Simulation summary

At the r2SCAN+U shifted to the HSE06 gap level, NaCeMgBr₆ [P-31c, no. 163] shows an onset of direct absorption at 1 per μm of 6.08 eV, a computed onset above band gap of 1.25 eV, an onset of direct absorption at 10 per μm of 7.03 eV, a direct absorption at 589 nm of 0.00 per μm and an efficiency of an ideal solar cell 0.5 μm thick by direct absorption of 0.0 %.
At the r2SCAN+rVV10 level, LaFeP [P4/nmm, no. 129] shows a plasmonic quality −ε1/ε2 at 633 nm of 0.01, a sunlight absorbed by an opaque piece of 47 %, a daylight through a 10 nm film of 29 %, a width of hyperbolic range of 0.00 eV and a mean interband ε2 from 800 to 2500 nm of 28.
At the r²SCAN level, CrRh2Ir [Ama2] shows a states at the Fermi level of 0.92 per eV per atom.
According to r²SCAN, Hf₄CoAg [P4/mmm, no. 123] has an electrons per atom (filled shells, Hf 5d) of 3.1, a band centre from the Fermi level (filled shells, Hf 5d) of -1.65 eV, an electrons per atom (filled shells, Co 3d) of 7.8, a band centre from the Fermi level (filled shells, Co 3d) of -2.21 eV, an electrons per atom (filled shells, Ag 4d) of 9.7 and a band centre from the Fermi level (filled shells, Ag 4d) of -5.39 eV.
According to r2SCAN with HSE06 band edges, V_P in InSiP₃ [Pnma, no. 62] (position 8d, fractional coordinates 0.1, 0.07, 0.59, growth limit with the lowest E_form for this defect) has a formation energy with Fermi level at valence band top (charge -1) of 2.30 eV.
According to r²SCAN, Ir₅ZnAl₄ [P4/mmm, no. 123] has a density of states within about 0.2 eV of the Fermi level of 0.116 states/eV per atom.
At the r2SCAN+U level, Gd2Mo4O15 [P21/c] shows an energy of formation of -2.43 eV/atom.
At the r²SCAN level, Ca₂ZrRuO₆ [P2₁/c, no. 14] shows an energy of formation of -2.81 eV/atom.